First-principles data

CrFCl2 (Immm, No. 71) by rev-vdW-DF2 -> unit-cell volume (8 atoms) 149.7 Å³
Si5Ge3 (P-43m, No. 215) by PBE+D2 -> unit-cell volume 165.0 Å³, number of atoms in the cell 8
Ba2SrSn3O9 (P-3m1, No. 164) by PBE+D3(BJ) -> unit-cell volume (15 atoms) 217.0 Å³
spinel FeCr2S4 by B3LYP -> unit-cell volume (56 atoms) 1052 Å³
YPtNi (P-62m, No. 189) by PET-OMat-S (machine-learned potential) -> unit-cell volume 159.4 Å³, number of formula units Z 3, volume per atom 17.71 Å³
ZrAg2Au (I-4m2, No. 119) by r²SCAN -> unit-cell volume 146.6 Å³, number of formula units Z 2
LiAgSiS3 (Cc, No. 9) by HSE06 -> unit-cell volume 493.4 Å³, number of formula units Z 4
Co2PtIr2Al3 (Pmm2, No. 25) by MACE-MPA-0 (machine-learned potential) -> unit-cell volume 107.3 Å³, number of formula units Z 1
Nb2Ga (I4/mmm) by HSE06 -> unit-cell volume (6 atoms) 102.2 Å³
NaMnW2O8 (P-1) by r²SCAN -> unit-cell volume 336.5 Å³, number of formula units Z 2, volume per atom 14.02 Å³
cubic CsGeI3 (Pm-3m, No. 221) by PBE+D3 -> unit-cell volume (5 atoms) 213.7 Å³
Y2ZnPtO6 (C2/m) by SevenNet-l3i5+D3(BJ) (machine-learned potential) -> unit-cell volume 240.9 Å³, number of atoms in the cell 20
InP (P42/mnm) by PET-MAD-S 1.6 (machine-learned potential) -> unit-cell volume 216.5 Å³, number of formula units Z 4
In3GaN2As2 (Cmm2, No. 35) by N12 -> unit-cell volume (16 atoms) 315.4 Å³, volume per atom 19.71 Å³
Mg2YNbO6 (R3, No. 146) by r²SCAN -> unit-cell volume (hexagonal axes) 347.9 Å³, number of formula units Z 3
vacancy-ordered double perovskite Cs2TeBr6 by LDA -> unit-cell volume 1180 Å³, number of formula units Z 4